First-principles data

At the BEEF-vdW level, Ba2CdGa2O6 [C2/m] shows a unit cell volume (22 atoms) of 375.3 Å³.
At the HSE06 hybrid DFT level, Hf2CrN [Immm] (remark: doubtful: it relaxed to a cell whose proportions differ from the given one's by over 8%) shows a unit cell volume (Z = 2) of 127.3 Å³.
According to GGA-PBEsol, In2PAs [R-3m] has a unit cell volume (hexagonal axes) of 649.6 Å³, a number of atoms in the cell of 24 and a volume per atom of 27.07 Å³.
At the PET-OMat-S (machine-learned potential) level, Hf2SnN [R3m] shows a unit cell volume (hexagonal axes) of 201.5 Å³ and a number of atoms in the cell of 12.
At the r2SCAN meta-GGA level, GdAg2Cd4 [I4/mmm] shows a unit cell volume of 296.2 Å³, a number of formula units Z of 2 and a volume per atom of 21.16 Å³.
According to r2SCAN meta-GGA, BeZnSe2 [P3m1] has a unit cell volume of 79.92 Å³, a number of atoms in the cell of 4 and a volume per atom of 19.98 Å³.
At the MACE-MPA-0 (machine-learned potential) level, MgCdVO4 [Cm] shows a unit cell volume of 181.5 Å³ and a number of formula units Z of 2.
At the HSE06 hybrid DFT level, ZnTlAlSe3Te [P1] shows a unit cell volume (Z = 1) of 196.2 Å³.
According to r2SCAN+U, Ba2CoO4 [P2_1/c] has a unit cell volume (28 atoms) of 475.2 Å³.
According to r2SCAN+D3(BJ), AgH4WNTe4 [I-4] has a unit cell volume (Z = 2) of 475.5 Å³ and a volume per atom of 21.62 Å³.
At the r2SCAN meta-GGA level, CdSb2O6 [P-31m] shows a unit cell volume of 115.6 Å³ and a number of atoms in the cell of 9.
At the r2SCAN meta-GGA level, CrV3S6 [P6322] shows a unit cell volume of 325.8 Å³, a number of formula units Z of 2 and a volume per atom of 16.29 Å³.
According to SevenNet-0 (machine-learned potential), FeCoNi2 [F-43m] has a unit cell volume (16 atoms) of 175.7 Å³.
At the r2SCAN meta-GGA level, AgMnIrO6 [P-31c] shows a unit cell volume of 204.1 Å³, a number of formula units Z of 2 and a volume per atom of 11.34 Å³.
At the HSE06 hybrid DFT level, BeZnSiGeAs4 [P1] shows a unit cell volume (Z = 3) of 495.7 Å³.
According to RPBE, cubic niobium monocarbide has a unit cell volume of 91.20 Å³ and a number of atoms in the cell of 8.
According to r2SCAN+rVV10, ScSe2 [C2/m] has a unit cell volume of 287.5 Å³ and a number of formula units Z of 4.
According to HSE06 hybrid DFT, Ta2V2Si4As3P [I4mm] has a unit cell volume of 353.1 Å³ and a number of formula units Z of 2.
At the PET-MAD-S 1.6+D3(BJ) (machine-learned potential) level, In6TeSe2S3 [Cm] shows a unit cell volume (Z = 2) of 691.2 Å³.
According to r2SCAN meta-GGA, Ba2Ac5As3S4 [I4/mmm] has a unit cell volume (28 atoms) of 889.8 Å³.
According to GGA-PBEsol, zincblende mercury telluride has a unit cell volume (Z = 4) of 275.9 Å³.
According to r2SCAN meta-GGA, CaYFe2Ge2Si2 [Amm2] has a unit cell volume (16 atoms) of 282.4 Å³.
At the MS2 level, SnSi6C [P-42m] shows a unit cell volume (8 atoms) of 148.2 Å³.
According to r2SCAN+rVV10, In2SnO2 [I4/mmm] has a unit cell volume of 184.2 Å³ and a number of formula units Z of 2.
At the r2SCAN meta-GGA level, simple cubic Bi [Pm-3m] shows a unit cell volume of 34.41 Å³ and a number of atoms in the cell of 1.
At the r2SCAN meta-GGA level, CaCo2Pt2 [I4/mmm] shows a unit cell volume (10 atoms) of 173.7 Å³ and a volume per atom of 17.37 Å³.
At the r2SCAN meta-GGA level, Cu (copper) [Fm-3m] shows a unit cell volume of 45.89 Å³ and a number of atoms in the cell of 4.
At the HSE06 hybrid DFT level, Ti5Ni6Al [Immm] shows a unit cell volume (Z = 2) of 314.2 Å³ and a volume per atom of 13.09 Å³.
At the r2SCAN meta-GGA level, Au2HgSnSSe3 [Cm] shows a unit cell volume of 433.4 Å³, a number of atoms in the cell of 16 and a volume per atom of 27.09 Å³.
At the r2SCAN+rVV10 level, Y8ZnAs3Te4 [R-3m] shows a unit cell volume (hexagonal axes) of 1287 Å³ and a number of atoms in the cell of 48.
According to r2SCAN meta-GGA, Ca2Cu3Zn4Al [P-4m2] has a unit cell volume (10 atoms) of 176.9 Å³.
According to r2SCAN meta-GGA, ScZr2V3N3 [Pmm2] has a unit cell volume (Z = 4) of 461.2 Å³.